Simulation summary

| Crystal | Symmetry | Functional | Unit cell volume [Å³] | Number of formula units Z |
|---|---|---|---|---|
| L12 Ni3Fe | Pm-3m | MEAM (force field) | 44.88 | 1 |